Calculated properties

- K2CdAu4S4 (Ibam, no. 72): r2SCAN effective mass of electrons along the crystallographic a axis 0.32 m_e, electron effective mass along c 0.37 m_e, electron effective mass m_e* along the b direction 1.6 m_e